With r2SCAN+rVV10, we obtain for BPt2 (P63/mmc) a crystal cohesive energy of 6.37 eV per atom.

With r2SCAN, we obtain for Li7NbO6 (R3) (+2% (11-20) biaxial strain) a V/N of 9.3 A^3/atom.

Calculations on As6C6Mn2Ru (P-31m) with r2SCAN+SOC yield a magnetic moment per atom of 0.67 μ_B/atom.

Calculations on Zr4Ru3Zn (Pmmm) with r2SCAN yield an unscreened free-electron (Drude) plasma energy of 3.90 eV, a lowest bare plasma energy over all polarisations of 3.17 eV, a lowest plasmon energy of 12.94 eV, a plasmonic figure of merit −ε′/ε″ at 633 nm of 0.01, a total solar absorptance of an opaque surface of 43 % and a T_lum (film thickness 10 nm) of 21 %.

With r2SCAN+rVV10, we obtain for AsBa8N4 (C2/m) a bulk modulus B of 26 GPa.

With r2SCAN, we obtain for the (301) surface of ScNi4As2 (P42/mnm) (no spin) a specific surface energy of 1.63 J/m2.

Calculations on Al2SSe2 (I41md) (temperature: 600 K) with r2SCAN+rVV10 yield an intragrain lattice thermal conductivity along a for a grain size of 100 nm of 1.4 W m-1 K-1, a phonon thermal conductivity in the b direction inside one 100 nm grain of 1.4 W m-1 K-1 and a c-axis lattice thermal conductivity of a single 100 nm grain of 1.1 W m-1 K-1.

With HSE06, we obtain for AuTlBr4 (C2/m) (remark: doubtful: it includes the strain energy of another functional's geometry) a formation energy of -0.51 eV per atom.

With a dielectric-dependent hybrid+SOC, we obtain for the AgNbO3–LaxBi1−xScO3 (x = 0.5) heterointerface, pseudomorphic on PbHf0.75Ge0.25O3(001) (remark: this method failed a lab check: barrier for electrons) a conduction band discontinuity ΔE_c (positive if higher in La0.5Bi0.5ScO3) of 1.63 eV.

Calculations on ZnAl2O4 spinel (Fd-3m) (+2.4% biaxial strain in the (111) plane) with r2SCAN yield an electron effective mass m* of 0.36 m_e.

Calculations on Ba10Bi7O30Sb3 (P-1) with r2SCAN yield an energy above the convex hull of 2 meV per atom, a crystal binding energy relative to isolated atoms of 4.72 eV per atom, a density of 7.61 g/cm^3 and an energy of formation including the spin-orbit interaction of -2.065 eV per atom.

With r2SCAN, we obtain for AlCInY2 (P4/mmm) a mean net atomic charge of Y from Bader analysis of 1.61 e, a mean net atomic charge of In from Bader analysis of -1.73 e, a mean net atomic charge of Al from Bader analysis of 1.36 e and a mean net atomic charge of C from Bader analysis of -2.85 e.

Calculations on SiTaTi (I4/mmm) with r2SCAN yield a density of 9.13 g/cm^3, an energy above the convex hull of competing phases of 76 meV per atom, a crystal binding energy relative to isolated atoms of 6.37 eV per atom and a density of states at the Fermi energy of 0.40 per eV per atom.

Calculations on CrRu8 (I4/mmm) with GFN1-xTB (tight binding) yield an elastic stiffness c44 of 204.9 GPa, a ν (Hill average) of 0.216, a longitudinal sound speed in the polycrystalline material of 6.056 km s⁻¹, an aggregate shear-wave velocity V_S of 3.647 km s⁻¹ and a θ_D^el of 501.4 K.

With r2SCAN+U, we obtain for O9Ta2V4 (P3c1) a maximum on-site magnetic moment of 2.11 μ_B, a μ_0M_s of 0.00 T and an energy of the lowest non-ferromagnetic order relative to the ferromagnetic state of -152.4 meV per magnetic atom.

Calculations on Ba3BiSn8 (P3m1) with r2SCAN yield a CIE L* of 85, a color coordinate a* of 0.00, a b* (CIELAB color) of 3 and a C* of 3.

Calculations on Ba2HIO6 (Cm) with r2SCAN yield a formation energy of -1.76 eV per atom.

With HSE06, we obtain for As2B4InP3 (I-4m2) (remark: without LO-TO splitting) a highest phonon wavenumber at q = 0 (without LO–TO splitting) of 828 cm^-1.

Calculations on Al3Au2HfIrTi2 (Amm2) with r2SCAN yield a nearest-neighbour bond length d(Au–Al) of 2.52 Å, a nearest-neighbour bond length d(Ir–Al) of 2.55 Å, a nearest-neighbour bond length d(Ti–Ir) of 2.64 Å and a nearest-neighbour bond length d(Hf–Ir) of 2.75 Å.

Calculations on Na2Cd2GeSn (P-6m2) with HSE06 yield a V/N of 24.0 A^3/atom.

With r2SCAN, we obtain for a random alloy of Y1.5In0.5O3 (Ia-3) a V/N of 14.5 A^3/atom.

Calculations on TlAgTe (Pnma) with r2SCAN+rVV10 shifted to the HSE06 gap yield a long-wavelength refractive index of 3.78, an ε_inf of 14.3, a n(589 nm) of 4.96, an optical birefringence (λ → ∞) of 0.265, a Δn at 589 nm of 0.758 and a direct absorption edge (α = 1 μm⁻¹) of 1.31 eV.

With r2SCAN+rVV10, we obtain for a-Se73Ge21Sb6 (remark: a learned potential made the glass; this method failed its lab check; its conductivities tend to be low) a k_AF (T = 100 K) of 0.118 W m-1 K-1, a k_AF (T = 150 K) of 0.125 W m-1 K-1, a k_AF (T = 200 K) of 0.128 W m-1 K-1, a k_AF (T = 250 K) of 0.129 W m-1 K-1, a k_AF (T = 400 K) of 0.131 W m-1 K-1 and a k_AF (T = 500 K) of 0.132 W m-1 K-1.

With r2SCAN+U shifted to the HSE06 gap, we obtain for AgCl4FeNa (I212121) a refractive index for 589 nm light polarised parallel to the a-axis of 1.80, a n (E ∥ b, λ = 589 nm) of 1.83 and a c-axis refractive index at 589 nm of 1.82.

Calculations on Ba4PtCu3 (Pmm2) with r2SCAN yield a shear modulus of elasticity of 10.5 GPa, an elastic modulus of 26.7 GPa, a Poisson's ratio of 0.27, a density of 6.07 g/cm^3, a bulk modulus of 17.3 GPa and an A^U of 2.0.

With HISS, we obtain for a (001)-oriented surface of BaS4Ti (C2/c) (11.1-Å-thick slab) a valence band maximum below the vacuum level of 6.14 eV.

Calculations on Hf3Co2CuInSb2 (P3m1) with r2SCAN yield a V/N of 18.7 A^3/atom.

With r2SCAN, we obtain for Al4RuSr (Pmma) (remark: metallic, and in good metals electrons carry most of the heat) a B/G ratio of 1.42, a longitudinal wave speed c_L of 5.35 km s⁻¹, a transverse sound velocity of 3.22 km s⁻¹, a mean sound velocity v_m of 3.56 km s⁻¹, a Debye temperature T_D of 390 K and a κ_ph,min of 0.89 W m-1 K-1.

With r2SCAN shifted to the HSE06 gap, we obtain for BCsGaHO9P2 (P21/c) a long-wavelength refractive index of 1.59, an ε_inf of 2.54, a n(589 nm) of 1.60, an optical birefringence (λ → ∞) of 0.011, a Δn at 589 nm of 0.011 and a ν_d of 84.

With r2SCAN, we obtain for GaO6RuSb (P42nm) an energy above the convex hull of 9 meV per atom, a crystal binding energy relative to isolated atoms of 4.78 eV per atom, a density of 6.67 g/cm^3 and an energy of formation including the spin-orbit interaction of -1.584 eV per atom.

With r2SCAN+rVV10, we obtain for RhMo2Te4 (P-1) a density of 7.63 g/cm^3, an energy above the convex hull of competing phases of 9 meV per atom, a crystal binding energy relative to isolated atoms of 4.32 eV per atom and a density of states at the Fermi energy of 0.36 per eV per atom.

Calculations on BiFe2O8Os (Cmmm) with r2SCAN+U yield a Fermi-level DOS projected onto Bi 6s orbitals (per eV per Bi atom) of 0.010, a Fermi-level DOS projected onto Bi 6p orbitals (per eV per Bi atom) of 0.004, a Fermi-level DOS projected onto Fe 3d orbitals (per eV per Fe atom) of 0.13, a Fermi-level DOS projected onto Os 5d orbitals (per eV per Os atom) of 0.71 and a Fermi-level DOS projected onto O 2p orbitals (per eV per O atom) of 0.085.